orthorhombic ThSi (Pnma) by DFT-r2SCAN → E above hull 0.0 meV/atom, atomisation energy per atom 6.02 eV per atom, DOS at E_F 0.55 per eV per atom, Sommerfeld constant without mass enhancement 2.60 mJ/(mol K²), crystal density 8.86 g cm⁻³, heat of formation with spin-orbit effects included -0.734 eV per atom; vs measured: density 9.03 g/cm³ (orthorhombic, theoretical density), formation enthalpy -126 kJ/mol (298 K)
orthorhombic Co2B (Pnma) by DFT-r2SCAN → E above hull 104 meV/atom, atomisation energy per atom 5.30 eV per atom, DOS at E_F 0.83 per eV per atom, Sommerfeld constant without mass enhancement 5.85 mJ/(mol K²), crystal density 8.20 g cm⁻³; vs measured: Co2B (I4/mcm): Sommerfeld coefficient 13.401 mJ/(mol K²), density 8100 kg/m³